Computed values

Q: What does DD-RSH-CAM give for F substituting for Te in alpha-GeTe [R3m] (remark: further charges may be stable)?
A: The (+1/0) donor level above the valence band is 0.56 eV and the (+1/0) donor level below the conduction band is 0.00 eV.